Computed values

We ran r²SCAN on cubic GaRhCoZr (F$\bar{4}$3m) and found that its unscreened Drude plasma frequency ħω_p is 3.20 eV, its lowest plasmon frequency is 15.69 eV, its absorptance averaged over the solar spectrum in the opaque limit is 52 %, its visible transmittance T$_{vis}$ at a film thickness of 10 nm is 23 % and its avg. Im ε$_{inter}$ for λ from 800 to 2500 nm is 22.

When orthorhombic AlIr$_{2}$LaCa (Imm2) is calculated with r²SCAN, the unscreened Drude plasma frequency ħω_p is 3.66 eV, the lowest bare plasma energy over all polarisations is 2.48 eV, the lowest plasmon frequency is 12.32 eV, the absorptance averaged over the solar spectrum in the opaque limit is 47 %, the visible transmittance T$_{vis}$ at a film thickness of 10 nm is 33 % and the width of the energy range where the principal components of Re ε differ in sign is 0.00 eV.

We ran r²SCAN on tetragonal AgZr$_{2}$ScN (P4/mmm) and found that its unscreened Drude plasma frequency ħω_p is 3.40 eV, its lowest bare plasma energy over all polarisations is 2.68 eV, its lowest plasmon frequency is 13.03 eV, its absorptance averaged over the solar spectrum in the opaque limit is 50 %, its visible transmittance T$_{vis}$ at a film thickness of 10 nm is 24 % and its width of the energy range where the principal components of Re ε differ in sign is 0.00 eV.

When cubic Pt$_{4}$CeCa (F$\bar{4}$3m) is calculated with r²SCAN, the unscreened Drude plasma frequency ħω_p is 3.62 eV, the absorptance averaged over the solar spectrum in the opaque limit is 40 %, the visible transmittance T$_{vis}$ at a film thickness of 10 nm is 24 % and the avg. Im ε$_{inter}$ for λ from 800 to 2500 nm is 40.

We ran r²SCAN on Hf3Pt3Zn2 (P63/mcm) and found that its unscreened Drude plasma frequency ħω_p is 3.56 eV, its lowest bare plasma energy over all polarisations is 3.39 eV, its lowest plasmon frequency is 15.34 eV, its −ε$_{1}$/ε$_{2}$ at 633 nm is 0.09, its absorptance averaged over the solar spectrum in the opaque limit is 42 % and its visible transmittance T$_{vis}$ at a film thickness of 10 nm is 22 %.

We ran r²SCAN on gamma-ZrH (P42/mmc) and found that its unscreened Drude plasma frequency ħω_p is 3.96 eV, its lowest bare plasma energy over all polarisations is 3.19 eV, its lowest plasmon frequency is 8.12 eV, its absorptance averaged over the solar spectrum in the opaque limit is 46 %, its visible transmittance T$_{vis}$ at a film thickness of 10 nm is 28 % and its width of the energy range where the principal components of Re ε differ in sign is 0.00 eV.

We ran r²SCAN on Cr4InGeN2 (P-6m2) and found that its unscreened Drude plasma frequency ħω_p is 2.61 eV, its lowest bare plasma energy over all polarisations is 0.93 eV, its lowest plasmon frequency is 14.62 eV, its absorptance averaged over the solar spectrum in the opaque limit is 47 %, its visible transmittance T$_{vis}$ at a film thickness of 10 nm is 23 % and its width of the energy range where the principal components of Re ε differ in sign is 0.00 eV.

We ran r²SCAN on L21 InCu$_{2}$Er and found that its unscreened Drude plasma frequency ħω_p is 5.16 eV, its lowest plasmon frequency is 13.54 eV, its absorptance averaged over the solar spectrum in the opaque limit is 44 %, its visible transmittance T$_{vis}$ at a film thickness of 10 nm is 26 % and its avg. Im ε$_{inter}$ for λ from 800 to 2500 nm is 21.

We ran r²SCAN+rVV10 on hexagonal FeY (P6$_{3}$/mmc) and found that its unscreened Drude plasma frequency ħω_p is 2.06 eV, its lowest bare plasma energy over all polarisations is 1.12 eV, its lowest plasmon frequency is 12.42 eV, its absorptance averaged over the solar spectrum in the opaque limit is 47 %, its visible transmittance T$_{vis}$ at a film thickness of 10 nm is 26 % and its width of the energy range where the principal components of Re ε differ in sign is 0.00 eV.

When hexagonal BiSnSc$_{4}$N$_{2}$ (P$\bar{6}$m2) is calculated with r²SCAN, the unscreened Drude plasma frequency ħω_p is 4.36 eV, the lowest bare plasma energy over all polarisations is 1.86 eV, the lowest plasmon frequency is 13.65 eV, the −ε$_{1}$/ε$_{2}$ at 633 nm is 0.10 and the absorptance averaged over the solar spectrum in the opaque limit is 42 %.

We ran r²SCAN on rhombohedral SnPtPdBa (R3m) and found that its unscreened Drude plasma frequency ħω_p is 5.46 eV, its lowest bare plasma energy over all polarisations is 1.72 eV, its lowest plasmon frequency is 9.93 eV, its −ε$_{1}$/ε$_{2}$ at 633 nm is 0.23, its absorptance averaged over the solar spectrum in the opaque limit is 42 % and its visible transmittance T$_{vis}$ at a film thickness of 10 nm is 47 %.

When V3MnFe2 (P4/mmm) is calculated with r²SCAN, the unscreened Drude plasma frequency ħω_p is 4.45 eV, the lowest bare plasma energy over all polarisations is 4.19 eV, the lowest plasmon frequency is 15.71 eV, the absorptance averaged over the solar spectrum in the opaque limit is 43 %, the visible transmittance T$_{vis}$ at a film thickness of 10 nm is 24 % and the width of the energy range where the principal components of Re ε differ in sign is 0.00 eV.

We ran r²SCAN on Pt2CuZn5 (I4/mmm) and found that its unscreened Drude plasma frequency ħω_p is 7.87 eV, its lowest bare plasma energy over all polarisations is 7.25 eV, its lowest plasmon frequency is 12.56 eV, its −ε$_{1}$/ε$_{2}$ at 633 nm is 1.8, its absorptance averaged over the solar spectrum in the opaque limit is 25 % and its visible transmittance T$_{vis}$ at a film thickness of 10 nm is 38 %.

We ran r²SCAN on trigonal MoVC (P3m1) and found that its unscreened Drude plasma frequency ħω_p is 5.24 eV, its lowest bare plasma energy over all polarisations is 4.96 eV, its lowest plasmon frequency is 11.08 eV, its absorptance averaged over the solar spectrum in the opaque limit is 41 %, its visible transmittance T$_{vis}$ at a film thickness of 10 nm is 18 % and its width of the energy range where the principal components of Re ε differ in sign is 0.00 eV.

When orthorhombic Ru$_{6}$TaHf$_{5}$ (Immm) is calculated with r²SCAN, the unscreened Drude plasma frequency ħω_p is 4.25 eV, the lowest bare plasma energy over all polarisations is 4.12 eV, the lowest plasmon frequency is 13.01 eV, the absorptance averaged over the solar spectrum in the opaque limit is 47 %, the visible transmittance T$_{vis}$ at a film thickness of 10 nm is 21 % and the width of the energy range where the principal components of Re ε differ in sign is 0.00 eV.

We ran r²SCAN on orthorhombic In$_{4}$AgPtSr$_{2}$ (Amm2) and found that its unscreened Drude plasma frequency ħω_p is 4.30 eV, its lowest bare plasma energy over all polarisations is 3.80 eV, its lowest plasmon frequency is 10.85 eV, its −ε$_{1}$/ε$_{2}$ at 633 nm is 0.08, its absorptance averaged over the solar spectrum in the opaque limit is 39 % and its visible transmittance T$_{vis}$ at a film thickness of 10 nm is 26 %.